Calculated properties

Task: estimate the r²SCAN result for Nb6O(001) surface (C2/m, No. 12) (outermost layer a half-occupied layer of O, subsurface 2 Nb).
Answer: E_surf 2.12 J/m²

Task: estimate the r²SCAN result for Bi3LuO6 (R-3, No. 148).
Answer: bulk modulus 60 GPa

Task: estimate the r2SCAN+rVV10 result for P3N3Cl3F3 (Cmc21, No. 36).
Answer: average on-site IFC (P) 827 N/m, average on-site IFC (N) 495 N/m, average on-site IFC (Cl) 143 N/m and average on-site IFC (F) 243 N/m

Task: estimate the r²SCAN result for Pt2La3Ge4(010) surface (C2/m, No. 12) (6.5 Å thin film).
Answer: calculated energy gap 0.00 eV

Q: What does G0W0+BSE give for AlRb2H5 (P4/mmm, No. 123) (cell parameters taken from Cs2AlH5)?
A: The E_b^exc of the direct-exciton ground state is 0.960 eV and the refractive index at 589 nm including excitonic effects is 1.718.

Task: estimate the r²SCAN result for amorphous 74.2SiO2–15.7P2O5–10.1Al2O3 (mol%) (remark: a learned potential made the glass).
Answer: ε_s 3.987

Task: estimate the r²SCAN result for Pt5MgSc6 (Immm, No. 71).
Answer: ε_2^inter(3 eV) 6.4 and ε_2^inter(5 eV) 14

Q: What does vdW-DF3-opt1 give for SiAsS (P-1, No. 2)?
A: The minimum optical phonon frequency ω_min at the Γ point (imaginary modes negative) is 107.8 cm^-1.

Q: What does LDA give for TeAsBr (P21/m, No. 11)?
A: The calculated E_g^dir is 0.736 eV.

Q: What does r2SCAN+rVV10 with HSE06 band edges give for a Te antisite on the Sn site in SnPbTe2 (R3m, No. 160) (in the growth limit that most favours this defect) (remark: further charges may be stable)?
A: The E_f(q = 0, E_F = E_VBM) is 0.90 eV.

Q: What does HSE12 give for ordered In0.25Ga0.75P (P3m1, No. 156)?
A: The calculated energy gap is 2.00 eV.

Q: What does r2SCAN with HSE06 band edges give for C on O's site in AgCoO2 (P63/mmc) (site 4f at 1/3 2/3 0.16, in the growth that favours it most) (remark: further charges may be stable)?
A: The defect formation energy at mid-gap is 5.85 eV.